DFT results

barium peroxide (BaO2) (Cmcm)
functional: PBEsol
mass per unit volume: 4.706 g/cm³
mean nearest-neighbour (NN) spacing: 1.853 Å
a-axis lattice constant: 5.994 Å
cell length b: 7.720 Å
unit-cell parameter c: 5.164 Å
avg. NN distance at the Ba site (8 neighbors): 2.672 Å
experiment: BaO2 (tetragonal, I4/mmm): density = 5.43 g/cm³

Mn8Rh (I4/mmm)
functional: r2SCAN
mass per unit volume: 7.07 g/cm³
energy relative to the most stable decomposition products: 25 meV atom⁻¹
cohesive energy of the solid: 3.60 eV atom⁻¹
N(EF): 0.45 per eV per atom

non-crystalline Hf0.77Nb0.23O2.115
functional: r2SCAN+rVV10
remark: a learned potential made the glass
dens.: 8.18 g/cm³

a-B24Co55Fe8Zr13
functional: r2SCAN
remark: a learned potential made the glass
mass density ρm: 7.776 g/cm³
formation energy: -0.128 eV atom⁻¹

Fe3Ge (Fm-3m), +1% isotropic strain within the (110) plane
functional: PBEsol
mass per unit volume: 8.810 g/cm³
mean nearest-neighbour (NN) spacing: 2.436 Å
minimum distance from Ge to its nearest neighbors: 2.435 Å
first-shell Ge bond distance (max.): 2.464 Å
out-of-plane strain ε⊥ for the (110) orientation: -0.751 %

Y2FeCrO6 (P2_1/c)
functional: r2SCAN
mass per unit volume: 5.73 g/cm³
energy relative to the most stable decomposition products: 6 meV atom⁻¹
cohesive energy of the solid: 6.35 eV atom⁻¹

Mn2Ti3O8 (C2/m)
functional: r2SCAN
mass per unit volume: 4.35 g/cm³
energy relative to the most stable decomposition products: 41 meV atom⁻¹
cohesive energy of the solid: 6.23 eV atom⁻¹

Ti3MoGa2 (Cmmm)
functional: r2SCAN
mass per unit volume: 6.73 g/cm³
energy relative to the most stable decomposition products: -28 meV atom⁻¹
cohesive energy of the solid: 4.71 eV atom⁻¹
N(EF): 0.29 per eV per atom

Ni2CuIn4 (R-3m)
functional: r2SCAN
mass per unit volume: 8.097 g/cm³
mean nearest-neighbour (NN) spacing: 2.554 Å
a-axis lattice constant: 4.194 Å
unit-cell parameter c: 25.85 Å
avg. NN distance at the Cu site (8 neighbors): 2.677 Å

Mn3CrO4 (Cmmm)
functional: r2SCAN+U
mass per unit volume: 5.30 g/cm³
energy relative to the most stable decomposition products: 106 meV atom⁻¹

a-B38W62
functional: r2SCAN
remark: a learned potential made the glass
mass density ρm: 15.94 g/cm³
average number of nearest neighbors per atom: 11.4
mean bond distance: 2.596 Å
formation energy: 0.0321 eV atom⁻¹

Ti5Mn4Sn (P4/mmm)
functional: r2SCAN
mass per unit volume: 6.10 g/cm³

YZr3N4 (Cmmm)
functional: r2SCAN
mass per unit volume: 6.91 g/cm³
energy relative to the most stable decomposition products: 22 meV atom⁻¹
cohesive energy of the solid: 6.98 eV atom⁻¹
N(EF): 0.29 per eV per atom

MgMoN2 (P63/mmc)
functional: rev-vdW-DF2
mass per unit volume: 6.35 g/cm³
energy relative to the most stable decomposition products: -232 meV atom⁻¹

NiScRhO5 (P2_1/c)
functional: r2SCAN+U
mass per unit volume: 5.95 g/cm³
energy relative to the most stable decomposition products: 60 meV atom⁻¹
N(EF): 0.21 per eV per atom

GaNbSi2N4 (P-6m2)
functional: r2SCAN
mass per unit volume: 4.95 g/cm³
cohesive energy of the solid: 5.70 eV atom⁻¹
N(EF): 0.225 per eV per atom